Simulation summary

According to PBEsol, AlInPAs in P3m1, No. 156 has a volume of 24 Å³/atom.
According to r2SCAN, Eu2BN2Br in R-3m (at 600 K) has a lattice thermal conductivity (a) of 2.3 W/(m K), a lattice thermal conductivity (b) of 2.3 W/(m K) and a lattice thermal conductivity (c) of 1.3 W/(m K).
According to r2SCAN, ZnIr2Rh6 in C2/m, No. 12 has a reflectance (450 nm) of 73 %, a reflectance (550 nm) of 77 %, a reflectance (633 nm) of 79 % and a reflectance (650 nm) of 79 %.
At the r2SCAN with HSE06 band edges level, an oxygen vacancy in Sr3SbBO3 in P6_3/mmc, No. 194 (in the growth environment that most promotes this defect) shows a formation energy with Fermi level in mid gap of 1.43 eV.
At the r2SCAN level, SrTl2O4 in Pnma, No. 62 shows a vibrational free energy (50 K) of 45 meV/atom, a vibrational free energy (100 K) of 42 meV/atom, a vibrational free energy (200 K) of 27 meV/atom, a vibrational free energy (298 K) of 3 meV/atom, a vibrational free energy (600 K) of -112 meV/atom and a vibrational free energy (1000 K) of -321 meV/atom.
At the HSE06 level, Co2BaSb2 in I4/mmm, No. 139 (remark: doubtful: it relaxed to a cell whose proportions differ from the given one's by over 8%) shows a density of states within about 0.2 eV of the Fermi level of 0.285 states/eV per atom, a spin polarisation near the Fermi level of -46.02 %, an elastic constant C11 of 113.2 GPa, an elastic constant C12 of 14.89 GPa, an elastic constant C13 of 33.74 GPa and an elastic constant C33 of 70.15 GPa.
At the optB88-vdW level, Zn4SSeTe2 in R3m shows a computed band gap of 0.3 eV.
At the r2SCAN level, Rh2SbAs in Pmn2_1, No. 31 shows a colour CIELAB (L*) of 77, a colour CIELAB (a*) of 0.00, a colour CIELAB (b*) of 5 and a colour CIELAB (C*) of 5.
At the HSE06 level, AlYCaO4 in I4mm, No. 107 shows a computed least direct gap of 5.75 eV and a computed band gap with spin-orbit coupling of 5.14 eV.
At the r2SCAN level, ScRh4Sn2 in R-3m shows a states at the Fermi level per eV per atom of its element (Sc 3d) of 0.18, a states at the Fermi level per eV per atom of its element (Rh 4d) of 0.29, a states at the Fermi level per eV per atom of its element (Sn 5s) of 0.036 and a states at the Fermi level per eV per atom of its element (Sn 5p) of 0.15.
According to r2SCAN, BaNb3O7N in Cm has a nearest neighbours (Nb–O) of 1.79 Å, a nearest neighbours (Nb–N) of 1.91 Å and a nearest neighbours (Ba–O) of 2.67 Å.
At the r2SCAN+U level, PuTl2KCl6 in P2_1/c, No. 14 shows a magnetisation of 0.18 T.